Within r2SCAN+rVV10 with HSE06 band edges, P-3m1 ZrS2(0001) on P-3m1 CaMg2Bi2(0001), fit 2 is found to have a valence offset (film less substrate) of -1.83 eV and a conduction offset (film less substrate) of -0.728 eV. Within r2SCAN+rVV10 with HSE06 band edges, R-3m LaSb5O12(10-14) on Fm-3m KI(110) is found to have a valence offset (film less substrate) of -0.97 eV and a conduction offset (film less substrate) of -0.97 eV. Within r2SCAN+rVV10 with HSE06 band edges, a Sr2NBr (10-14) [R-3m]/Sb2Se3 (101) [Pnma] junction is found to have a valence offset (film less substrate) of -1.07 eV and a conduction offset (film less substrate) of 0.47 eV. Within r2SCAN+rVV10 with HSE06 band edges, a CaPtO3 (010) [Cmcm]/RbPrSe2 (0001) [R-3m] junction (remark: 4f levels left out) is found to have a valence offset (film less substrate) of 0.282 eV and a conduction offset (film less substrate) of 0.876 eV. R-3m GeSb2Te4(0001) on Fm-3m MgS(100) was studied in r2SCAN+rVV10 with HSE06 band edges, where its valence offset (film less substrate) equals 1.23 eV. Within r2SCAN+rVV10 with HSE06 band edges, P63mc PbI2(0001) [4H polytype] on Pm-3m CsCl(110) is found to have a valence offset (film less substrate) of 0.123 eV and a conduction offset (film less substrate) of -4.27 eV. Within r2SCAN+rVV10 with HSE06 band edges, an Y2O3 (110) [Ia-3]/ZnTe (110) [F-43m] junction is found to have a valence offset (film less substrate) of -1.63 eV and a conduction offset (film less substrate) of 2.02 eV. Within r2SCAN+rVV10 with HSE06 band edges, a Fe2O3 (0001) [R-3c]/Bi2Te3 (0001) [R-3m] junction is found to have a valence offset (film less substrate) of -0.690 eV and a conduction offset (film less substrate) of 2.49 eV. an InAs (110) [F-43m]/MoSe2 (0001) [P63/mmc] junction, lattice match 2 was studied in r2SCAN+rVV10 with HSE06 band edges, where its valence offset (film less substrate) equals 0.258 eV and its conduction offset (film less substrate) equals -0.853 eV. an Ag2SiO3 (001) [P212121]/Ca3GeO (100) [Imma] junction was studied in r2SCAN+rVV10 with HSE06 band edges, where its valence offset (film less substrate) equals -2.55 eV and its conduction offset (film less substrate) equals -1.14 eV. Within r2SCAN+rVV10 with HSE06 band edges, Pnma Sb2Se3(101) on R-3m RbHoO2(10-14) (remark: 4f levels left out) is found to have a valence offset (film less substrate) of -0.08 eV and a conduction offset (film less substrate) of -3.80 eV. Within r2SCAN+rVV10 with HSE06 band edges, an As2Te3 (001) [C2/m]/InSe (0001) [P63/mmc] junction is found to have a valence offset (film less substrate) of 0.82 eV and a conduction offset (film less substrate) of 0.36 eV. a Li3TaO4 (001) [C2/c]/LaCuO2 (01-12) [R-3m] junction was studied in r2SCAN+rVV10 with HSE06 band edges, where its valence offset (film less substrate) equals -1.36 eV and its conduction offset (film less substrate) equals 0.98 eV. Within r2SCAN+rVV10 with HSE06 band edges, a K2S (110) [Fm-3m]/MgO (100) [Fm-3m] junction is found to have a valence offset (film less substrate) of 1.21 eV and a conduction offset (film less substrate) of -2.13 eV. Within r2SCAN+rVV10 with HSE06 band edges, a HfZrO4 (101) [P-1] [baddeleyite (-101)]/SrF2 (110) [Fm-3m] junction is found to have a valence offset (film less substrate) of 3.11 eV and a conduction offset (film less substrate) of -0.59 eV. a SnO2 (100) [P42/mnm]/ScAlN2 (010) [Pmc21] [wurtzite (10-10)] junction was studied in r2SCAN+rVV10 with HSE06 band edges, where its valence offset (film less substrate) equals -1.47 eV and its conduction offset (film less substrate) equals -2.83 eV. Within r2SCAN+rVV10 with HSE06 band edges, a CdO (100) [Fm-3m]/WSe2 (0001) [P63/mmc] junction is found to have a valence offset (film less substrate) of -0.46 eV and a conduction offset (film less substrate) of -1.00 eV. Within r2SCAN+rVV10 with HSE06 band edges, a BiFeO3 (11-20) [R3c]/LiZnP (110) [F-43m] junction is found to have a valence offset (film less substrate) of -2.17 eV and a conduction offset (film less substrate) of -0.65 eV. Within r2SCAN+rVV10 with HSE06 band edges, Pmc21 AlGaN2(100) [wurtzite (11-20)] on F-43m ZnSe(110) is found to have a valence offset (film less substrate) of -0.848 eV and a conduction offset (film less substrate) of 1.20 eV. Within r2SCAN+rVV10 with HSE06 band edges, a GaAs (110) [F-43m]/CuGaS2 (101) [I-42d] junction is found to have a valence offset (film less substrate) of 0.569 eV and a conduction offset (film less substrate) of -0.309 eV. a LaSF (101) [P4/nmm]/Li3TaO4 (010) [C2/c] junction, lattice match 4 was studied in r2SCAN+rVV10 with HSE06 band edges, where its valence offset (film less substrate) equals 1.60 eV and its conduction offset (film less substrate) equals -2.20 eV. Within r2SCAN+rVV10 with HSE06 band edges, Fm-3m GeTe(110) on Pm-3m Ca3BiN(110) is found to have a valence offset (film less substrate) of -0.181 eV and a conduction offset (film less substrate) of -0.608 eV. a La2O3 (01-11) [P-3m1]/CaH2 (001) [Pnma] junction was studied in r2SCAN+rVV10 with HSE06 band edges, where its valence offset (film less substrate) equals -1.12 eV and its conduction offset (film less substrate) equals 0.02 eV. a SrF2 (111) [Fm-3m]/SiO2 (001) [I-42d] junction was studied in r2SCAN+rVV10 with HSE06 band edges, where its valence offset (film less substrate) equals -0.228 eV and its conduction offset (film less substrate) equals 1.02 eV. a Sr2ZnN2 (001) [I4/mmm]/MgS (100) [Fm-3m] junction was studied in r2SCAN+rVV10 with HSE06 band edges, where its valence offset (film less substrate) equals 1.17 eV and its conduction offset (film less substrate) equals -1.04 eV. a CaS (100) [Fm-3m]/GdScO3 (001) [Pnma] junction was studied in r2SCAN+rVV10 with HSE06 band edges (remark: 4f levels left out), where its valence offset (film less substrate) equals 0.73 eV and its conduction offset (film less substrate) equals -2.15 eV. Within r2SCAN+rVV10 with HSE06 band edges, a BiCuS2 (001) [Pnma]/SnSe (010) [Cmcm] junction is found to have a valence offset (film less substrate) of -1.08 eV. an AlN (11-20) [P63mc]/Cs2SnCl6 (100) [Fm-3m] junction was studied in r2SCAN+rVV10 with HSE06 band edges, where its valence offset (film less substrate) equals 1.44 eV and its conduction offset (film less substrate) equals 3.17 eV. Within r2SCAN+rVV10 with HSE06 band edges, a GaSe (0001) [P63/mmc]/Ag2SiS3 (10-1) [P21/c] junction is found to have a valence offset (film less substrate) of 0.667 eV and a conduction offset (film less substrate) of -0.0471 eV. a ZrO2 (100) [P42/nmc]/Gd2Sn2O7 (110) [Fd-3m] junction was studied in r2SCAN+rVV10 with HSE06 band edges (remark: 4f levels left out), where its valence offset (film less substrate) equals 0.46 eV and its conduction offset (film less substrate) equals 1.60 eV. an InSe (0001) [R3m]/CdS (10-10) [P63mc] junction was studied in r2SCAN+rVV10 with HSE06 band edges, where its valence offset (film less substrate) equals 0.24 eV and its conduction offset (film less substrate) equals -0.83 eV. Within r2SCAN+rVV10 with HSE06 band edges, a SiC (111)B [F-43m]/MoS2 (0001) [P63/mmc] junction is found to have a valence offset (film less substrate) of -0.08 eV and a conduction offset (film less substrate) of 0.69 eV.